Calculated properties

1. monolayer SnSe2 on Mg(0001): r²SCAN+rVV10 (remark: the sheet didn't stay whole) energy per unit area to separate the interface into unrelaxed slabs 6.66 J/m^2, interlayer distance 0.962 Å, contact work function 3.89 eV, sheet-induced vacuum level shift 0.880 eV
2. monolayer BiOBr on Pd(111): r²SCAN+rVV10 energy per unit area to separate the interface into unrelaxed slabs 0.649 J/m^2, interlayer distance 2.528 Å, contact work function 5.312 eV, sheet-induced vacuum level shift -0.680 eV